- orthorhombic NbPdSi in Pnma: r2SCAN cell volume V 180.7 Å³, number of formula units Z 4
- orthorhombic GaISe in Pmn2_1: HSE06+D3 unit cell volume (Z = 2) 176.7 Å³
- cubic GaSi in F-43m: PBE unit-cell volume 185.4 Å³, number of formula units Z 4
- tetragonal CuNi2Pt2Ru3 in I4mm: MACE-MPA-0 (machine-learned potential) cell volume (Z = 2) 214.7 Å³
- hexagonal LiO in P63/mmc: r2SCAN volume of the conventional unit cell (8 atoms) 63.70 Å³
- marcasite-type osmium diphosphide: r2SCANh cell volume V (6 atoms) 87.84 Å³
- willemite-II silicon nitride in I-43d: PBEsol cell volume (28 atoms) 269.2 Å³
- beta′-molybdenum(VI) oxide in P2_1/c: r2SCAN+U+rVV10 unit cell volume 408.0 Å³, number of atoms in the cell 32
- ZrAg5 in P-62m: PBEsol unit cell volume (Z = 1) 104.4 Å³, volume per atom 17.39 Å³
- tetragonal CrGe2Ti2 in P4/mbm: r2SCAN conventional cell volume (10 atoms) 155.3 Å³
- monoclinic GeNiSb in P2_1/c: r2SCAN unit cell volume (Z = 4) 216.0 Å³
- rhombohedral C4SiSn5 in R3m: r2SCAN+rVV10 unit-cell volume (hexagonal axes) 512.5 Å³, number of atoms in the cell 30
- Heusler Au2InLu: PBE volume of the conventional unit cell 333.3 Å³, number of formula units Z 4, volume per atom 20.83 Å³
- Au2AgCuIn2 in P-4m2: r2SCAN-L unit cell volume (Z = 1) 129.2 Å³
- rhombohedral Mg5S4Se in R-3m: HSE06 cell volume (hexagonal axes) 543.0 Å³, number of atoms in the cell 30
- hexagonal GeN2Zr in P-6m2: PW91 unit cell volume 52.43 Å³, number of atoms in the cell 4
- cubic O2Pr in Fm-3m: PET-OMat-S (machine-learned potential) volume of the conventional unit cell 187.2 Å³, number of formula units Z 4
- hexagonal Ca3MnN3 in P6_3/m: HSE06 volume of the conventional unit cell 222.7 Å³, number of atoms in the cell 14
- cubic BiKNaTl in F-43m: r2SCAN+rVV10 cell volume 500.3 Å³, number of atoms in the cell 16
- orthorhombic HfMgS5Sr2 in Cmc2_1: r2SCAN conventional cell volume 850.7 Å³, number of formula units Z 4
- orthorhombic Co2FePd5 in Cmmm: SevenNet-0 (machine-learned potential) cell volume 226.6 Å³, number of atoms in the cell 16
- monoclinic HfPu2Se6Tl3 in C2/m: r2SCAN+rVV10 volume of the unit cell 680.4 Å³, number of formula units Z 2, volume per atom 28.35 Å³
- monoclinic GeO4Si in P2_1: PBEsol volume of the conventional unit cell 177.2 Å³, number of atoms in the cell 12
- Mg3WO6 in P21/c: r2SCAN+U unit cell volume 198.2 Å³, number of formula units Z 2
- orthorhombic Hf3N8Si3 in Imm2: LDA volume of the conventional unit cell 304.1 Å³, number of atoms in the cell 28
- rhombohedral AuF6Rb in R-3: PBEsol unit cell volume (hexagonal axes) 386.6 Å³, number of atoms in the cell 24
- NiRhAl3 in P3m1: PBE volume of the unit cell (Z = 1) 74.32 Å³
- rhombohedral MgP2Rb4 in R-3m: r2SCAN conventional cell volume (hexagonal axes) 865.0 Å³, number of atoms in the cell 21, volume per atom 41.19 Å³
- hexagonal IrNW2 in P-6m2: r2SCAN volume of the conventional unit cell (4 atoms) 50.24 Å³
- tetragonal AgCr2Cu in P4/mmm: PBEsol conventional cell volume 53.23 Å³, number of formula units Z 1, volume per atom 13.31 Å³
- Hf2Nb3MoN6 in Amm2: PBEsol conventional cell volume 255.2 Å³, number of formula units Z 2
- orthorhombic CoCu in Cmmm: SevenNet-l3i5 (machine-learned potential) unit cell volume 181.5 Å³, number of atoms in the cell 16, volume per atom 11.35 Å³